Calculated properties

Formula  Space group  Theory  Result
Sc2RhCuIn4  Amm2, #38  r2SCAN  ⟨q_Bader⟩(Sc) 1.53 e; ⟨q_Bader⟩(Rh) -1.38 e; ⟨q_Bader⟩(Cu) -0.83 e; ⟨q_Bader⟩(In) -0.21 e
Se2Br2  Aea2  r2SCAN+rVV10  ⟨q_Bader⟩(Se) 0.22 e; ⟨q_Bader⟩(Br) -0.22 e
Ca2Pt2GaGe3  Cm, #8  r2SCAN  ⟨q_Bader⟩(Ca) 1.39 e; ⟨q_Bader⟩(Pt) -1.31 e; ⟨q_Bader⟩(Ga) 0.18 e; ⟨q_Bader⟩(Ge) -0.11 e
CsH2Te  Cmcm  r2SCAN+rVV10  ⟨q_Bader⟩(Cs) 0.78 e; ⟨q_Bader⟩(H) -0.02 e; ⟨q_Bader⟩(Te) -0.73 e
Ca3AgSn12  P4/mmm, #123  r2SCAN  ⟨q_Bader⟩(Ca) 1.33 e; ⟨q_Bader⟩(Ag) -0.01 e; ⟨q_Bader⟩(Sn) -0.33 e
Li3Y2TiS6  C2/m, #12  r2SCAN  ⟨q_Bader⟩(Li) 0.91 e; ⟨q_Bader⟩(Y) 2.01 e; ⟨q_Bader⟩(Ti) 1.74 e; ⟨q_Bader⟩(S) -1.41 e
Ag2HgSnTeS3  Cm, #8  r2SCAN+rVV10  ⟨q_Bader⟩(Ag) 0.37 e; ⟨q_Bader⟩(Hg) 0.46 e; ⟨q_Bader⟩(Sn) 1.38 e; ⟨q_Bader⟩(Te) -0.27 e; ⟨q_Bader⟩(S) -0.77 e
K4LiPa3Se8  R-3m, #166  r2SCAN+rVV10  ⟨q_Bader⟩(K) 0.79 e; ⟨q_Bader⟩(Li) 0.91 e; ⟨q_Bader⟩(Pa) 2.03 e; ⟨q_Bader⟩(Se) -1.27 e
NdRh2B2C  I4/mmm, #139  r2SCAN  ⟨q_Bader⟩(Nd) 1.78 e; ⟨q_Bader⟩(Rh) -0.47 e; ⟨q_Bader⟩(B) 0.75 e; ⟨q_Bader⟩(C) -2.35 e
LaIr3Ge2  P6/mmm, #191  r2SCAN  ⟨q_Bader⟩(La) 1.71 e; ⟨q_Bader⟩(Ir) -0.83 e; ⟨q_Bader⟩(Ge) 0.39 e
C6H4CuN4O2  P21/c, #14  r2SCAN+rVV10  ⟨q_Bader⟩(Cu) 1.18 e; ⟨q_Bader⟩(C) 0.47 e; ⟨q_Bader⟩(O) -1.24 e; ⟨q_Bader⟩(N) -0.49 e; ⟨q_Bader⟩(H) 0.11 e
Ag5InSn2  I4/mmm, #139  r2SCAN  ⟨q_Bader⟩(Ag) -0.11 e; ⟨q_Bader⟩(In) 0.31 e; ⟨q_Bader⟩(Sn) 0.11 e
Ba2PbZrO6  Fm-3m, #225  r2SCAN  ⟨q_Bader⟩(Ba) 1.60 e; ⟨q_Bader⟩(Pb) 2.16 e; ⟨q_Bader⟩(Zr) 2.63 e; ⟨q_Bader⟩(O) -1.33 e
KYZnTe3  Cmcm, #63  r2SCAN+rVV10  ⟨q_Bader⟩(K) 0.82 e; ⟨q_Bader⟩(Y) 1.87 e; ⟨q_Bader⟩(Zn) 0.51 e; ⟨q_Bader⟩(Te) -1.07 e
RbHTe  Amm2, #38  r2SCAN+rVV10  ⟨q_Bader⟩(Rb) 0.79 e; ⟨q_Bader⟩(H) -0.03 e; ⟨q_Bader⟩(Te) -0.76 e
TlCoVS3  P21/m  r2SCAN  ⟨q_Bader⟩(Tl) 0.64 e; ⟨q_Bader⟩(Co) 0.71 e; ⟨q_Bader⟩(V) 1.52 e; ⟨q_Bader⟩(S) -0.95 e